DFT results

* InAlPAs [P3m1], -1.5% axial strain in the [1-100] direction: PET-OMat-S (machine-learned potential) atomic volume 24.7 Å³ per atom
* scandium sulfide Sc3S4 [I4/mmm], +1.6% (100) biaxial strain: PET-MAD-S 1.6 (machine-learned potential) atomic volume 20.4 Å³ per atom